| crystal | space group | method | remark | result |
|---|---|---|---|---|
| Sn15MoTe16 | Im-3m, #229 | r2SCAN+rVV10 | - | unit cell volume 1996 Å³; number of atoms in the cell 64; volume per atom 31.18 Å³ |
| Mg4TeSSe2 | Pm, #6 | AM05 | - | cell volume 216.3 Å³; number of atoms in the cell 8; volume per atom 27.04 Å³ |
| LaZnSi2 | P21/m, #11 | SevenNet-0 (machine-learned potential) | - | volume of the unit cell (Z = 2) 159.5 Å³ |
| Li2Mg2Hg5Cd | P4/mmm, #123 | r2SCAN | - | volume of the unit cell 198.9 Å³; number of atoms in the cell 10 |
| HfTi2N3 | I4/mmm, #139 | PBE | - | unit-cell volume (12 atoms) 125.4 Å³; volume per atom 10.45 Å³ |
| Ba2BiNbO6 | I4/m, #87 | r2SCAN | - | volume of the conventional unit cell (Z = 2) 315.3 Å³ |
| V2Fe | P-3m1, #164 | PBEsol | - | unit cell volume 35.18 Å³; number of atoms in the cell 3 |
| Ga4NAs2Sb | I-42m | r2SCAN | - | unit cell volume 326.6 Å³; number of atoms in the cell 16 |
| AlTaWO7 | P21/c, #14 | r2SCAN+rVV10 | - | unit-cell volume 429.2 Å³; number of atoms in the cell 40; volume per atom 10.73 Å³ |
| LiTaIrIn | F-43m, #216 | PET-OMat-S (machine-learned potential) | - | conventional cell volume (Z = 4) 256.3 Å³ |
| BeCu2SnSe2S2 | C2, #5 | SevenNet-0 (machine-learned potential) | - | conventional cell volume 325.0 Å³; number of atoms in the cell 16 |
| Fe8Ga2Ge | C2/m | r2SCAN | - | cell volume V (22 atoms) 271.9 Å³ |
| SrCa5O6 | C2/m, #12 | r2SCAN | - | unit cell volume (Z = 2) 344.4 Å³; volume per atom 14.35 Å³ |
| trigonal tellurium | P3221, #154 | PBE+D3 | - | cell volume V 99.44 Å³; number of atoms in the cell 3; volume per atom 33.15 Å³ |
| matlockite-type BaFI | P4/nmm, #129 | PET-OMAD-S (machine-learned potential) | - | volume of the unit cell 167.9 Å³; number of atoms in the cell 6 |
| WPt2Ni2 | C2/m, #12 | SevenNet-0 (machine-learned potential) | doubtful: it relaxed to a cell whose proportions differ from the given one's by over 8% | unit cell volume 135.8 Å³; number of atoms in the cell 10; volume per atom 13.58 Å³ |
| NaTlS2 | I4/mcm | r2SCAN | - | unit cell volume 372.3 Å³; number of atoms in the cell 16 |
| La2Y2As3S | Cmmm | r2SCAN | - | unit cell volume 423.7 Å³; number of atoms in the cell 16 |
| BaMnFeP2 | I-4m2, #119 | r2SCAN | - | unit cell volume (10 atoms) 201.6 Å³ |
| InSe (indium monoselenide) | P-1, #2 | r2SCAN+D4 | - | conventional cell volume (Z = 2) 108.7 Å³ |
| TlZrSe2 | P63/mmc, #194 | r2SCAN | - | conventional cell volume (8 atoms) 212.3 Å³; volume per atom 26.54 Å³ |
| Ba2Ni | C2/m | r2SCAN | - | conventional cell volume 540.6 Å³; number of atoms in the cell 12; volume per atom 45.05 Å³ |
| LaSi3Ge2 | Imm2, #44 | SOGGA11 | - | unit-cell volume 241.3 Å³; number of formula units Z 2 |
| BeSiAs2 | Pna21, #33 | r2SCAN+rVV10 | - | unit cell volume 300.8 Å³; number of formula units Z 4 |